Q: What does r2SCAN+SOC give for AsNdPd [#194] (remark: The undoped crystal's own electrons and holes change the coefficient by 10 μV/K or more up to 10²⁰ per cm³ at 300 K, up to 10²¹ at 600 K and up to 10²¹ at 900 K, and the second set's often at heavier doping and lower temperature too. Those values, of which some even have their sign reversed, hang on the overlap, and on giving electrons and holes the same relaxation time. r2SCAN can close a real gap. In the DFT code and without spin-orbit coupling, HSE06 gives these bands no gap)?
A: The undoped Seebeck coefficient (a, 300 K) is -1 μV/K, the undoped Seebeck coefficient (a, 600 K) is 0 μV/K, the undoped Seebeck coefficient (a, 900 K) is 3 μV/K, the undoped Seebeck coefficient (c, 300 K) is -46 μV/K, the undoped Seebeck coefficient (c, 600 K) is -86 μV/K and the undoped Seebeck coefficient (c, 900 K) is -112 μV/K.

Task: estimate the r2SCAN+SOC result for AgIn₅S₄Se₄ [#111] (remark: The undoped crystal's own electrons and holes change the coefficient by 10 μV/K or more up to 10¹⁸ per cm³ at 600 K and up to 10¹⁹ at 900 K, and the second set's often at heavier doping and lower temperature too. Those values, of which some even have their sign reversed, hang on the gap, and on giving electrons and holes the same relaxation time. r2SCAN usually makes a gap too narrow. HSE06 gives these bands a gap of 1.21 eV).
Answer: undoped Seebeck coefficient (a, 600 K) -289 μV/K, undoped Seebeck coefficient (a, 900 K) -176 μV/K, undoped Seebeck coefficient (c, 600 K) -575 μV/K and undoped Seebeck coefficient (c, 900 K) -400 μV/K

Q: What does HSE06+SOC give for Bi₂S₂Te [#160]?
A: The undoped Seebeck coefficient (300 K) is -223 μV/K, the undoped Seebeck coefficient (600 K) is -132 μV/K and the undoped Seebeck coefficient (900 K) is -94 μV/K.

Q: What does r2SCAN+SOC give for CrP₂ [#12] (remark: The undoped crystal's own electrons and holes change the coefficient by 10 μV/K or more up to 10²¹ per cm³ at 300 K, up to 10²¹ at 600 K and up to 10²¹ at 900 K, and the second set's often at heavier doping and lower temperature too. Those values hang on the overlap, and on giving electrons and holes the same relaxation time. r2SCAN can close a real gap. HSE06 gives these bands no gap)?
A: The undoped Seebeck coefficient (third, 300 K) is 15 μV/K, the undoped Seebeck coefficient (third, 600 K) is 23 μV/K and the undoped Seebeck coefficient (third, 900 K) is 17 μV/K.

Q: What does HSE06+SOC give for AsBSi₂ [#122]?
A: The undoped Seebeck coefficient (a, 300 K) is -359 μV/K, the undoped Seebeck coefficient (a, 600 K) is -184 μV/K, the undoped Seebeck coefficient (a, 900 K) is -116 μV/K, the undoped Seebeck coefficient (c, 300 K) is 941 μV/K, the undoped Seebeck coefficient (c, 600 K) is 554 μV/K and the undoped Seebeck coefficient (c, 900 K) is 430 μV/K.

Task: estimate the HSE06+SOC result for AuMgO₂ [#65].
Answer: undoped Seebeck coefficient (c, 300 K) 310 μV/K, undoped Seebeck coefficient (c, 600 K) 180 μV/K and undoped Seebeck coefficient (c, 900 K) 146 μV/K

Task: estimate the HSE06+SOC result for pyrite-type N₂Pd.
Answer: undoped Seebeck coefficient (300 K) 10 μV/K, undoped Seebeck coefficient (600 K) 6 μV/K and undoped Seebeck coefficient (900 K) 5 μV/K

Q: What does r2SCAN+SOC give for AsCuGa₂S₂ [#119] (remark: The undoped crystal's own electrons and holes change the coefficient by 10 μV/K or more up to 10¹⁹ per cm³ at 600 K and up to 10¹⁹ at 900 K, and the second set's often at heavier doping and lower temperature too. Those values, of which some even have their sign reversed, hang on the gap, and on giving electrons and holes the same relaxation time. r2SCAN usually makes a gap too narrow. HSE06 gives these bands a gap of 1.14 eV)?
A: The undoped Seebeck coefficient (a, 300 K) is -413 μV/K, the undoped Seebeck coefficient (a, 600 K) is -202 μV/K, the undoped Seebeck coefficient (a, 900 K) is -136 μV/K, the undoped Seebeck coefficient (c, 300 K) is -439 μV/K, the undoped Seebeck coefficient (c, 600 K) is -209 μV/K and the undoped Seebeck coefficient (c, 900 K) is -146 μV/K.